Simulation summary

| compound | symmetry | functional | result |
|---|---|---|---|
| zinc-blende CdO | - | vdW-DF-cx | unit cell volume 129.4 Å³; number of formula units Z 4 |
| Ag2CuPTe4 | Pmn21, #31 | HSEsol | cell volume V 444.2 Å³; number of atoms in the cell 16 |
| Rh2SiP | P21/m | GGA-PBEsol | cell volume 109.1 Å³; number of atoms in the cell 8; volume per atom 13.64 Å³ |
| Y3CuAl3Sn2 | P-62m, #189 | HSE12s | unit-cell volume 197.2 Å³; number of formula units Z 1 |